First-principles data

## Y2Co8Ni9 in R-3m
r2SCAN results
total magnetic moment: 18.44 μB per formula unit

## Ba2PbI6 (barium lead iodide) in P-62m, no. 189
HSE06+D3 results
net moment per formula unit: 0.00 μB

## BaWNF5 in P21
HSE06 results
net magnetic moment per f.u.: 0.00 μB

## FeP (iron phosphide) in I4_1md, no. 109
r2SCAN results
remark: another spin order may be lower
net moment: 1.45 μB/formula unit

## AcCrO4 (actinium chromium oxide) in I4_1/amd, no. 141
r²SCAN+U results
total magnetic moment: 0.00 μB per formula unit

## NbP in P-6m2
r2SCAN results
net moment: 0.00 μB/formula unit

## SmInSe2 (samarium indium selenide) in R-3m, no. 166
PBEsol results
remark: other calculations of this phase find no net moment
magnetic moment: 5.41 μB/formula unit

## Ta-Cu compound Ta3Cu in Pm-3n, no. 223
r2SCAN results
net moment per formula unit: 0.58 μB

## α-NaFeO2
optB86b-vdW results
remark: not the ground state
magnetic moment: 4.70 μB per formula unit

## Sr5Cr4O9 (strontium chromium oxide) in Amm2, no. 38
r²SCAN+U results
net magnetic moment per f.u.: 0.00 μB

## BaSrTiRuO6 in F-43m, no. 216
PBEsol results
remark: doubtful: two programs disagree under PBEsol; another spin order may be lower
magnetic moment per formula unit: 1.97 μB

## YZrO3 (yttrium zirconium oxide) in C2, no. 5
r2SCAN results
net magnetic moment: 0.00 μB/formula unit

## KLaW2O8 (potassium lanthanum tungsten oxide) in C2/m, no. 12
r²SCAN+rVV10 results
total spin moment: 0.00 μB/formula unit

## Pd-Co-Pt-In compound PdCo2PtIn2 in P3m1, no. 156
HSE12s results
remark: doubtful: the cells may differ in a second way, such as a distortion that only some of them made, so their differences needn't come from the stated change; another spin order may be lower
net magnetic moment: 3.98 μB per formula unit

## Sc-Os-Au-Ga compound Sc6Os6AuGa16 in Fm-3m, no. 225
r2SCAN results
total spin moment: 0.00 μB per formula unit

## Pb2BiVO6 (lead bismuth vanadium oxide) in P4/mmm, no. 123
revTPSS results
remark: not the ground state
magnetic moment per formula unit: 1.03 μB

## Bi4Sb2Se3 in P-3m1, no. 164
HSE06+D3 results
total magnetic moment: 0.00 μB per formula unit

## Ba3SiTeSe4 in P4/ncc
r2SCAN results
magnetic moment: 0.00 μB per formula unit

## TiTaO4 (titanium tantalum oxide) in P2_1/c, no. 14
r²SCAN+U results
magnetic moment per formula unit: 0.00 μB

## V9S11 (vanadium sulfide) in C2/m, no. 12
r2SCAN results
remark: the magnetic order is undecided
magnetic moment: 0.00 μB per formula unit

## KMgPO4·6H2O in P2_1, no. 4
r²SCAN+rVV10 results
magnetic moment: 0.00 μB/formula unit

## In8W7Se15S7 in P-3
r2SCAN results
net magnetic moment: 0.00 μB/formula unit

## Ba-Sr-Au-Pb compound Ba2SrAu2Pb in P-3m1, no. 164
PBE results
net magnetisation: 0.00 μB per formula unit

## SrInSiH in P3m1, no. 156
r²SCANh results
total magnetic moment: 0.00 μB per formula unit